magnesium titanium nitride MgTiN2 (space group Pnma, #62); r2SCAN; absolute value of eQV_zz/h at the titanium nucleus 11.2 MHz; highest nuclear quadrupole resonance frequency of titanium 2.32 MHz
Ti-Co-In compound Ti2Co2In (space group Cmmm, #65); r2SCAN; absolute value of eQV_zz/h at the cobalt nucleus 64.4 MHz; highest nuclear quadrupole resonance frequency of cobalt 13.7 MHz; electric field gradient V_zz at In -20.8 ×10²¹ V/m²; (V_xx − V_yy)/V_zz at the In site 0.23; absolute value of eQV_zz/h at the indium nucleus 388 MHz; highest nuclear quadrupole resonance frequency of indium 64.3 MHz
NbMnCoPt (space group Pmmm); r2SCAN; absolute value of eQV_zz/h at the manganese nucleus 10.5 MHz; highest nuclear quadrupole resonance frequency of manganese 3.11 MHz
strontium ruthenium oxide Sr2Ru2O7 (space group Fd-3m, #227); r2SCAN; absolute value of eQV_zz/h at the ruthenium nucleus 9.20 MHz; highest nuclear quadrupole resonance frequency of ruthenium 2.56 MHz